Q: What does r2SCAN give for C3 Ca3 Se1 in P3m1?
A: The density of states effective mass for electrons is 3.6 m_0, the CB effective density of states at 300 K is 1.7e+20 cm⁻³, the energy separation between the two lowest conduction bands is 0.56 eV, the effective mass of a hole (m*h) is 4.0 m_0, the mh* (DOS) is 5.9 m_0 and the effective DOS Nv (T = 300 K) is 3.6e+20 cm⁻³.

Task: estimate the r2SCAN result for Co2 K1 S2 in I4/mmm.
Answer: magnetic moment 0.0 μB/atom

Task: estimate the r2SCAN result for Eu4 Ge4 O11 in Cmm2.
Answer: density of states at the Fermi level 0.97 per eV per atom

Task: estimate the r2SCAN result for Ga5 Ge2 in C2/m.
Answer: magnetic moment 0.0 μB/atom

Task: estimate the r2SCAN result for Mo1 Ru2 in C2/m.
Answer: imaginary dielectric function ε2 (interband only) at 0.5 eV 142, imaginary dielectric function ε2 (interband only) at 0.75 eV 95, imaginary dielectric function ε2 (interband only) at 1 eV 67, imaginary dielectric function ε2 (interband only) at 1.25 eV 56, imaginary dielectric function ε2 (interband only) at 1.5 eV 46 and imaginary dielectric function ε2 (interband only) at 2 eV 39

Q: What does r2SCAN give for Co5 Cr3 in Cmmm?
A: The E_form is 0.2 eV atom⁻¹.

Q: What does HSE06 give for La5 Mn1 O16 Os3 in P-1?
A: The calculated VBM–CBM gap is 1.8 eV.

Task: estimate the r2SCAN+rVV10 result for Ag1 Br6 Ge1 K2 in P21/c.
Answer: 4d-projected local density of states at the Fermi level per eV per silver atom 0.14, 4s-projected local density of states at the Fermi level per eV per germanium atom 0.43, 4p-projected local density of states at the Fermi level per eV per germanium atom 0.032 and 4p-projected local density of states at the Fermi level per eV per bromine atom 0.18